DFT results

Formula & Symmetry & Theory & Unit cell volume (hexagonal axes) [Å³] & Number of formula units Z \\
\hline
RhHgF$_{6}$ & R$\bar{3}$ & DFT-PBEsol & 336.9 & 3 \\